- KSnH (P2_1/m): DFT (r2SCAN) effective mass of electrons 0.16 m₀
- CdS (P63mc): r²SCAN+rVV10 effective mass of electrons 0.16 m₀; vs experiment: CdS (phase not stated): electron mass = 0.2 m_e (isotropic)
- GeAt2 (R-3m): r²SCAN+rVV10 effective mass of electrons 0.21 m₀
- Ga4C2SSe (I-4): DFT (r2SCAN) (remark: doubtful: two programs disagree under PBEsol) effective mass of electrons 0.30 m₀
- Mg2ZrTiO6 (R3): N12 effective mass of electrons 5.21 m₀
- SrWN3 (C2/m): DFT (r2SCAN) effective mass of electrons 1.30 m₀
- K2Pa2Te5 (Cmce): r²SCAN+rVV10 effective mass of electrons 1.60 m₀
- MgCdSnS3 (P3m1): GLLB-SC effective mass of electrons 0.33 m₀
- CsYMnTe3 (Cmcm): r²SCAN+rVV10 effective mass of electrons 1.80 m₀
- BaB2S4 (P2_1/c): DFT (r2SCAN) effective mass of electrons 1.10 m₀
- GaAl2SnSe6 (C2/c): r²SCAN+rVV10 effective mass of electrons 1.80 m₀
- InSn2Br5 (I4/mcm): r²SCAN+rVV10 effective mass of electrons 0.46 m₀
- Sr3Lu2O5Br2 (I4/mmm): DFT (r2SCAN) effective mass of electrons 0.43 m₀
- NaCuInGaTe4 (I-4): DFT (r2SCAN) effective mass of electrons 0.11 m₀
- Rb3Cd2CrCl9 (C2/m): r²SCAN+U+rVV10 effective mass of electrons 0.85 m₀
- ZrGeO4 (Cmmm): mTASK effective mass of electrons 0.42 m₀
- ZrSeS4 (P2/m): HSE06+D3(BJ) effective mass of electrons 0.22 m₀
- PoHgSe2 (C2/m), freestanding sheet, layer count 1: rVV10 effective mass of electrons 0.34 m₀
- CsCuFe2Cl8 (C2/m): r²SCAN+U+rVV10 effective mass of electrons 9.00 m₀
- CaBeAsH (R-3m): DFT (r2SCAN) effective mass of electrons 0.46 m₀
- SrLa2Se4 (Cmcm): r²SCAN+rVV10 effective mass of electrons 0.70 m₀
- BaMgGe (P2_13): DFT (r2SCAN) effective mass of electrons 0.71 m₀
- Tl3UBr2Cl6 (C2/m): r²SCAN+rVV10 effective mass of electrons 12.00 m₀
- C8H19AlCl2N2 (P2_1): r²SCAN+rVV10 effective mass of electrons 1.10 m₀
- Y3Sc2Al2N7 (I4/mmm): v2-sregTM effective mass of electrons 0.20 m₀
- Tl5YF8 (I-4): DFT (r2SCAN) effective mass of electrons 2.30 m₀
- Ca4Po3Te (Pm-3m): DFT (r2SCAN) effective mass of electrons 0.36 m₀
- SnGe2Si3N8 (R-3m): GLLB-SC effective mass of electrons 0.28 m₀
- K2TiO2S (C2/c): DFT (r2SCAN) effective mass of electrons 1.80 m₀
- CaLa2HfO6 (P-6m2): DFT (LDA) (remark: doubtful: the gap is so narrow that the bands may be inverted) effective mass of electrons 0.76 m₀
- MgMnMo2N4 (P2/c): DFT (r2SCAN) effective mass of electrons 2.10 m₀
- La(SH)3 (P63/m): DFT (r2SCAN) effective mass of electrons 1.20 m₀